{"formula": "GeC3P", "sg": "C2/m", "xc": "r2SCAN+rVV10", "cell volume [Å³]": 314.0, "number of formula units Z": 4}
{"formula": "Ag2 Cd1 Ge1 Se2 Te2", "sg": "P1, #1", "xc": "PET-MAD-S 1.6 (machine-learned potential)", "cell volume [Å³]": 474.2, "number of formula units Z": 2, "volume per atom [Å³]": 29.64}
{"formula": "In1 Sn1 Y2", "sg": "P4/mmm, #123", "xc": "r²SCAN", "cell volume [Å³]": 105.8, "number of atoms in the cell": 4, "volume per atom [Å³]": 26.44}
{"formula": "C4 Nb1 Zr3", "sg": "Pm3̄m, #221", "xc": "GGA-PBEsol", "cell volume [Å³]": 98.03, "number of atoms in the cell": 8, "volume per atom [Å³]": 12.25}
{"formula": "Cs3Rb5S4", "sg": "Pm", "xc": "r²SCAN", "cell volume [Å³]": 452.7, "number of formula units Z": 1, "volume per atom [Å³]": 37.72}
{"formula": "Ga4 Ti2 Y1", "sg": "I4/mmm, #139", "xc": "r²SCAN", "cell volume (Z = 2) [Å³]": 247.5}
{"formula": "Sc2HfN3", "sg": "P-3m1", "xc": "GGA-PBEsol", "cell volume [Å³]": 67.26, "number of atoms in the cell": 6, "volume per atom [Å³]": 11.21}
{"formula": "Cs1 O2 P1", "sg": "P3₁21, #152", "xc": "GGA-PBEsol", "cell volume (12 atoms) [Å³]": 266.7}
{"formula": "Fe2 S7 Zr1", "sg": "Pmn2₁, #31", "xc": "r2SCAN+rVV10", "cell volume (Z = 2) [Å³]": 371.4, "volume per atom [Å³]": 18.57}
{"formula": "TaRu2RhAl2", "sg": "P4mm", "xc": "GGA-PBEsol", "cell volume (6 atoms) [Å³]": 84.45}
{"formula": "SC16 gallium arsenide", "xc": "Tersoff (force field)", "cell volume [Å³]": 333.9, "number of formula units Z": 8}
{"formula": "As2 O1 Sr4", "sg": "I4mm, #107", "xc": "MACE-MPA-0 (machine-learned potential)", "cell volume (Z = 2) [Å³]": 390.5}
{"formula": "Cl1 Co2 Cs1 F5", "sg": "Cc, #9", "xc": "r²SCAN", "cell volume [Å³]": 610.6, "number of formula units Z": 4}
{"formula": "Ba1 Bi2 Pb2", "sg": "I4/mmm, #139", "xc": "r2SCAN+rVV10", "cell volume [Å³]": 364.2, "number of atoms in the cell": 10}
{"formula": "cesium sodium yttrium chloride (Cs₂NaYCl₆)", "sg": "Fm3̄m, #225", "xc": "LDA", "cell volume (Z = 4) [Å³]": 1121, "volume per atom [Å³]": 28.03}
{"formula": "NbMn2", "sg": "P63/mmc", "xc": "r²SCAN", "cell volume [Å³]": 176.2, "number of atoms in the cell": 12, "volume per atom [Å³]": 14.68}